First-principles data

r²SCAN+rVV10 gives K6MnTe4 [P63mc] (at 300 K) an intragrain lattice thermal conductivity along a for a grain size of 100 nm of 0.53 W/mK, a phonon thermal conductivity in the b direction inside one 100 nm grain of 0.53 W/mK and a lattice thermal conductivity along the c axis within a single 100 nm grain of 0.55 W/mK.

r2SCAN meta-GGA gives the (112) surface of NiPt [I41/amd] (ending in NiPt over NiPt) a WF of 5.15 eV.

r²SCAN+rVV10 gives La3Au3Bi4 [I-43d] an average phonon frequency of the La atoms of 99 1/cm, an average phonon frequency of the Au atoms of 78 1/cm and an average phonon frequency of the Bi atoms of 85 1/cm.

r2SCAN meta-GGA gives Y2Ga2Te [R-3m] an electron–phonon mass-enhancement parameter λ of 0.12, a percentage of the electron-phonon coupling constant λ from the three lowest branches of 16 %, a critical temperature for superconductivity of 0.00 K, an anisotropic Tc of 0.00 K, an electronic heat capacity coefficient renormalised by electron-phonon coupling of 2.0 mJ/(K² mol of formula units) and a DOS at EF summed over both spin channels of 0.15 per eV per atom.

r²SCAN with HSE06 band edges gives N on S's site in CdZn3S4 [P-43m] (remark: further charges may be stable) a charge-state transition level (+2/0) referenced to the VBM of 0.01 eV, a charge-state transition level (+2/0) under the CBM of 2.93 eV, a charge-state transition level (0/-1) referenced to the VBM of 0.59 eV and a charge-state transition level (0/-1) under the CBM of 2.35 eV.

r²SCAN+rVV10 with HSE06 band edges predicts that the CrN(100)/monoclinic Ga2O3(100) interface has a hole barrier from CrN into Ga2O3 of 3.14 eV and an electron barrier from Ga2O3 into CrN of 0.592 eV.

TM gives Sr2SiF8 [C2/m] an average volume per atom of 14.0 Å3/atom.

r2SCAN meta-GGA predicts that VIr5 [Cmmm] has a Fermi-level density of states of 0.57 per eV per atom.

vdW-DF3-opt1 gives TaV2Ge6 [C222] (on the lattice of TaNb2Ge6) an electronic DOS in a window of about ±0.2 eV centered on the Fermi energy of 0.550 states/eV per atom.

r²SCANh gives ZnTiMoO6 [R3] a static dielectric constant of 23.4.

r2SCAN meta-GGA gives Y3CuAl5 [P-62m] a reflectance at 450 nm of 52 %, a reflectance at 550 nm of 54 %, a reflectance at 633 nm of 56 % and a reflectance at 650 nm of 55 %.

r2SCAN meta-GGA gives a random alloy of HfN0.233C0.767 [Fm-3m] a mixing enthalpy ΔH_mix of -62.3 meV per atom, a solid-solution interaction parameter W of -0.697 eV per shared site, a mass density of 12.89 g/cm3 and a relative volume deviation from Vegard's law of 0.2 %.

r2SCAN meta-GGA predicts that Ca3YPt8 [R3m] has a mean Bader effective charge QB of Ca of 1.41 e, a mean Bader effective charge QB of Y of 1.82 e and a mean Bader effective charge QB of Pt of -0.75 e.

HISS+SOC predicts that Ba2SrCu6Al3 [C2/m] has a calculated Eg of 0.00 eV.

PET-OMat-S (machine-learned potential) predicts that Sr4Sc4In3Ga [I4mm] (+2% [110] uniaxial strain) has an average volume per atom of 32.1 Å3/atom.

r²SCAN+U gives Ni2Mn3W(PO4)6 [P1] a ratio of bulk to shear moduli (K/G) of 2.89, a longitudinal wave velocity of 6.43 km/s, a transverse speed of sound of 3.12 km/s, an average sound speed v_avg of 3.51 km/s, a ΘD of 454 K and a glass limit of κ_lat of 1.3 W/mK.

r²SCAN with spin–orbit coupling predicts that Y5CoRh4 [P4/mmm] has an orbital contribution to the Co magnetic moment with spins oriented along the c axis of 0.051 μB and a m_orb(Co) for M ∥ a of 0.054 μB.

HSE06 hybrid DFT predicts that W2O3I4 [P2/m] has a calculated Eg of 0.00 eV.

HSE06 with spin–orbit coupling predicts that holes in Y3AuO6 [P-1] has a Seebeck coefficient at 300 K and a carrier concentration of 1e+18 cm⁻³ of 642 μV/K, a Seebeck coefficient at 300 K and a carrier concentration of 1e+19 cm⁻³ of 446 μV/K, a Seebeck coefficient at 300 K and a carrier concentration of 1e+20 cm⁻³ of 261 μV/K and a Seebeck coefficient at 300 K and a carrier concentration of 1e+21 cm⁻³ of 119 μV/K.

HSE06 with spin–orbit coupling predicts that holes in B20 RhSn has a Seebeck coefficient at 300 K and a carrier concentration of 1e+18 cm⁻³ of 33 μV/K, a Seebeck coefficient at 300 K and a carrier concentration of 1e+19 cm⁻³ of 33 μV/K, a Seebeck coefficient at 300 K and a carrier concentration of 1e+20 cm⁻³ of 33 μV/K and a Seebeck coefficient at 300 K and a carrier concentration of 1e+21 cm⁻³ of 29 μV/K.

r2SCAN meta-GGA predicts that CuAlSiTe4 [I-4] has a calculated smallest direct gap of 1.621 eV.

GGA-PBEsol gives AlHI [Immm] (in the unit cell of InHI) (remark: doubtful) a wavenumber of the lowest-lying optical phonon at the Brillouin zone centre (negative if imaginary) of -36.06 1/cm.

HSE06 hybrid DFT gives BaSr2S3 [Immm] a calculated smallest direct gap of 2.769 eV.

HSE06 hybrid DFT gives PuSnCl5 [P21/m] a calculated Eg of 3.21 eV.

SOGGA11 predicts that Cd substituting for Ag (site 2 of 2) in Mg4Ag3Ga [P4/mmm] (1 in 12) has a substitutional energy of 0.34 eV.

HSEsol predicts that V5Ge3 [I4/mcm] has a spin moment at the V site of 1.63 μB.

HSE06 with spin–orbit coupling gives monoclinic copper germanium sulphide an intrinsic conductivity per unit relaxation time (σ/τ) along the best-conducting principal axis at T = 600 K of 6.1e-05 ×10¹⁸ per Ω m s, an intrinsic conductivity per unit relaxation time (σ/τ) along the best-conducting principal axis at T = 900 K of 0.0058 ×10¹⁸ per Ω m s, an electrical conductivity divided by relaxation time (undoped, second-best conducting axis, 600 K) of 3.2e-05 ×10¹⁸ per Ω m s, an electrical conductivity divided by relaxation time (undoped, second-best conducting axis, 900 K) of 0.0030 ×10¹⁸ per Ω m s, a lowest principal conductivity over scattering time at 600 K without doping of 3e-05 ×10¹⁸ per Ω m s and a lowest principal conductivity over scattering time at 900 K without doping of 0.0027 ×10¹⁸ per Ω m s.

HSE06 fit to orders predicts that Y4NiMn3O12 [P-1] (transition: Curie) (remark: from a doubtful fit) has a TC^MFA (HSE06 total-energy mapping) of 192 K, a paramagnetic Curie temperature θp by energy-mapping analysis with HSE06 of 181 K, a magnon bandwidth from HSE06 energy mapping of 70 meV and a spin stiffness D (HSE06, fit to magnetic orderings) of 62 meV Å².

r2SCAN meta-GGA predicts that Ba7Ge6 [Pnma] has a mean Bader effective charge QB of Ba of 1.16 e and a mean Bader effective charge QB of Ge of -1.35 e.

r²SCAN with spin–orbit coupling gives free carriers (electrons) in BaYAuTe2Se [Cmcm] (remark: The undoped crystal's own electrons and holes change the coefficient by 10 μV/K or more up to 10¹⁸ per cm³ at 900 K, and the second set's often at heavier doping and lower temperature too. Those values hang on the gap, and on giving electrons and holes the same relaxation time. r2SCAN usually makes a gap too narrow. HSE06 gives these bands a gap of 1.18 eV) a Seebeck coefficient at 300 K and a carrier concentration of 1e+18 cm⁻³ of -454 μV/K, a Seebeck coefficient at 300 K and a carrier concentration of 1e+19 cm⁻³ of -260 μV/K, a Seebeck coefficient at 300 K and a carrier concentration of 1e+20 cm⁻³ of -99 μV/K and a Seebeck coefficient at 300 K and a carrier concentration of 1e+21 cm⁻³ of -30 μV/K.

r²SCAN+rVV10 predicts that P63/mmc BN(0001) on P21/m PbTi3O7(001) has a W_sep of 0.347 J/m2, a shortest distance across the interface of 2.75 Å and an interface dipole of -0.244 eV.

r²SCAN+U shifted to the HSE06 gap predicts that Y5V2O12 [C2/m] has a n∞ of 2.25, an electronic contribution to the dielectric constant of 5.06, a n(589 nm) of 1.52, a birefringence Δn at long wavelengths of 0.342, a birefringence value (Δn) at λ = 589 nm of 2.385 and a lowest photon energy with direct absorption coefficient α_dir ≥ 1 μm⁻¹ of 1.91 eV.